Computed values

Calculations on Sr2Ga3Ge [Fmmm, orthorhombic] with r²SCAN yield a states at the Fermi level of 0.22 per eV per atom.